Simulation summary

monoclinic ZrBr (zirconium monobromide) (C2/m, #12) by DFT-PBE => unit cell volume 817.0 Å³, number of formula units Z 16
rhombohedral Ta$_{2}$Nb$_{3}$Mn (R$\bar{3}$m, #166) by HSEsol => conventional cell volume (hexagonal axes) 302.0 Å³, number of atoms in the cell 18, volume per atom 16.78 Å³
CaPdBN (P4/nmm) by PET-MAD-S 1.6 (machine-learned potential) => volume of the conventional unit cell (Z = 2) 107.4 Å³
rhombohedral BePb$_{3}$STe$_{3}$ (R3m, #160) by DFT-PBEsol => cell volume V (hexagonal axes) 792.8 Å³, number of atoms in the cell 24, volume per atom 33.04 Å³
cubic Sc$_{3}$GaN (Pm$\bar{3}$m, #221) by MS1 => volume of the conventional unit cell 84.99 Å³, number of atoms in the cell 5
monoclinic HfMoN$_{2}$O$_{2}$ (C2/m, #12) by SevenNet-l3i5 (machine-learned potential) => cell volume (Z = 4) 355.8 Å³, volume per atom 14.82 Å³
hexagonal WHfS$_{2}$Te$_{2}$ (P$\bar{6}$m2, #187) by rev-vdW-DF2 => unit cell volume 135.7 Å³, number of atoms in the cell 6, volume per atom 22.61 Å³
tetragonal Ni$_{2}$MnGa (I4/mmm, #139) by CHGNet 0.3.0 (machine-learned potential) => cell volume 97.40 Å³, number of atoms in the cell 8
La2Po2O7 (Fd-3m) by r²SCAN+rVV10 => unit cell volume (88 atoms) 1390 Å³
orthorhombic Ag$_{4}$GaSnSb$_{2}$ (Pmm2, #25) by DFT-PBEsol => volume of the conventional unit cell 162.5 Å³, number of formula units Z 1
rhombohedral Cs$_{2}$HgS$_{2}$O$_{6}$ (R$\bar{3}$m, #166) by DFT-PBEsol => volume of the unit cell (hexagonal axes) 585.8 Å³, number of atoms in the cell 33, volume per atom 17.75 Å³
monoclinic La$_{2}$HfZrGe$_{2}$ (C2/m, #12) by hybrid DFT (HSE06) => conventional cell volume 305.8 Å³, number of formula units Z 2
rhombohedral Sc$_{2}$Si$_{3}$Ge (R$\bar{3}$m, #166) by OFR2 => unit cell volume (hexagonal axes) 295.8 Å³, number of atoms in the cell 18
tetragonal Rb$_{2}$VI$_{5}$Br (I4mm, #107) by DFT-PBEsol => cell volume (Z = 2) 663.5 Å³
orthorhombic CdSb$_{2}$Se$_{2}$S$_{2}$ (Pnma, #62) by r²SCAN+D4 => unit cell volume 715.7 Å³, number of atoms in the cell 28
monoclinic PaAu$_{2}$Ge$_{2}$ (C2/m, #12) by DFT (r2SCAN) => cell volume V 202.1 Å³, number of formula units Z 2, volume per atom 20.21 Å³
BaSr3Zr4O12 (Amm2) by rigid-ion Morse (force field) => unit cell volume (40 atoms) 571.2 Å³, volume per atom 14.28 Å³
alpha-Zn3P2 (P42/nmc) by DFT-PBEsol => cell volume (Z = 8) 715.6 Å³
monoclinic SrCa$_{2}$TeSe$_{2}$ (Cm, #8) by PET-OMat-S (machine-learned potential) => volume of the unit cell 724.9 Å³, number of atoms in the cell 24, volume per atom 30.20 Å³
monoclinic Rb$_{3}$Ba$_{2}$PuO$_{6}$ (C2/m, #12) by DFT (r2SCAN) => conventional cell volume (24 atoms) 486.7 Å³
monoclinic Na$_{3}$Cl$_{2}$Br (C2/m, #12) by PET-MAD-S 1.6 (machine-learned potential) => volume of the unit cell 281.1 Å³, number of atoms in the cell 12
trigonal Se (selenium) (P3$_{1}$21, #152) by DFT (LDA) => cell volume (3 atoms) 69.04 Å³, volume per atom 23.01 Å³
trigonal SnSi$_{7}$ (P3m1, #156) by GFN1-xTB (tight binding) => cell volume 184.4 Å³, number of formula units Z 1
monoclinic AsIO$_{5}$ (Cc, #9) by DFT (r2SCAN) => unit cell volume (28 atoms) 425.6 Å³
monoclinic Ge$_{3}$Si$_{11}$C$_{2}$ (Cm, #8) by GFN1-xTB (tight binding) => unit cell volume (32 atoms) 619.5 Å³
orthorhombic CaZn$_{2}$O$_{3}$ (Cmc2$_{1}$, #36) by DFT (r2SCAN) => unit cell volume (Z = 4) 319.4 Å³
cubic TlPbBr$_{3}$ (Pm$\bar{3}$m, #221) by PET-OMAD-S (machine-learned potential) => cell volume V (5 atoms) 196.1 Å³
rhombohedral SrMgS$_{2}$O$_{8}$ (R$\bar{3}$, #148) by hybrid DFT (HSE06) => conventional cell volume (hexagonal axes, Z = 3) 431.9 Å³
YbCu2Si2 (I4/mmm) by DFT (r2SCAN) => cell volume V 155.0 Å³, number of atoms in the cell 10
tetragonal CrO$_{2}$ (chromium dioxide) (P4$_{1}$2$_{1}$2, #92) by r²SCAN+U => unit cell volume 182.8 Å³, number of formula units Z 4
monoclinic Hf$_{2}$Te (C2/m, #12) by DFT-PBEsol => unit cell volume 555.8 Å³, number of atoms in the cell 24
rhombohedral bismuth ferrite by CHGNet 0.3.0 (machine-learned potential) => cell volume V (hexagonal axes, Z = 6) 385.1 Å³